formula; space group; method; result
ScSnSbTe4; R3m, rhombohedral; r2SCAN+rVV10; enthalpy of formation -0.63 eV/atom
Lu6IO12; R-3, rhombohedral; r²SCAN; volume per atom 13.0 Å³ per atom
SrMg2PtGe; I4mm, tetragonal; r²SCAN; "d_NN(Pt–Ge) 2.48 angstrom; d_NN(Mg–Pt) 2.70 angstrom; d_NN(Sr–Ge) 3.35 angstrom"
Bi2FeGaO6; P1, triclinic; r2SCAN+U; "average Bi Bader charge 1.94 e; average Fe Bader charge 1.86 e; average Ga Bader charge 1.97 e; average O Bader charge -1.28 e"
AgPbSeF; P4/nmm, tetragonal; r²SCAN; enthalpy of formation -1.17 eV/atom
Ir2FeSi; Cmcm, orthorhombic; r²SCAN; "magnetization 0.85 T; spin polarization at the Fermi level -26 %"
KCrVBr6; P-31c, trigonal; r2SCAN+U+rVV10 shifted to the HSE06 gap; "computed energy difference ΔE (absorption onset minus band gap) 0.02 eV; E_onset (direct absorption, α = 10/μm) 1.96 eV; direct contribution to the absorption coefficient at 589 nm 15 per μm; ideal solar conversion efficiency of a 0.5 micron thick PV cell without phonon-assisted absorption 12.6 %"
NiIrO4; Cmmm, orthorhombic; r2SCAN+U; "solar absorptance of an opaque sample 61 %; luminous transmittance of a 10 nm thick film 34 %; spectral width of the hyperbolic regime 0.28 eV; mean imaginary part of the interband dielectric function from 800 to 2500 nm 13"